r²SCAN run on orthorhombic Ni3Pr2Ge5 (space group Ibam, no. 72) finished: unit cell volume (40 atoms) = 690.8 Å³
GGA-PBEsol run on tetragonal iron(II) fluoride (space group P42/mnm, no. 136) (remark: not the ground state) finished: unit cell volume (Z = 2) = 70.86 Å³, volume per atom = 11.81 Å³
r²SCAN run on hexagonal Ga3ZnTi5 (space group P63/mcm, no. 193) finished: unit cell volume (Z = 2) = 284.0 Å³, volume per atom = 15.78 Å³
GGA-PBEsol run on AgMnTe2 (space group R3m) (remark: not the ground state) finished: unit cell volume (hexagonal axes) = 304.2 Å³, number of formula units Z = 3
r²SCAN run on tetragonal SnCrCs2Cl6 (space group I4/mmm, no. 139) finished: unit cell volume = 597.4 Å³, number of atoms in the cell = 20, volume per atom = 29.87 Å³
r²SCAN run on rhombohedral SnCuAsTe (space group R3m, no. 160) finished: unit cell volume (hexagonal axes, 12 atoms) = 326.1 Å³, volume per atom = 27.17 Å³
HSE06 run on MoPt2-type VPt2 (space group Immm) finished: unit cell volume = 85.39 Å³, number of formula units Z = 2, volume per atom = 14.23 Å³
r2SCAN+rVV10 run on orthorhombic GaZn3Cu (space group Cmcm, no. 63) finished: unit cell volume = 281.2 Å³, number of formula units Z = 4, volume per atom = 14.06 Å³